{"formula": "GaAlO3", "sg": "R-3c", "xc": "HSE06", "total magnetic moment [μB per formula unit]": 0.00}
{"formula": "Zn3PCl3", "sg": "Pm", "xc": "r2SCAN+rVV10", "total magnetic moment [μB per formula unit]": 0.00}